| formula | space group | functional | result |
|---|---|---|---|
| Nb$_{12}$TlTe$_{16}$ | P$\bar{3}$ | r2SCAN+rVV10 | cell volume V 731.4 Å³; number of atoms in the cell 29 |
| CoKSe$_{2}$ | R3m | ωB97X | cell volume V (hexagonal axes) 255.4 Å³; number of atoms in the cell 12 |